First-principles data

At the r2SCAN+D3(BJ)-ATM level, a neutral vacancy on the Fr sublattice (V_Fr) in cubic Fr2PdBr6 [Fm-3m, #225] (supercell size: 36 atoms, reference: pure elements) (remark: doubtful) shows a ΔEf of 5.7 eV.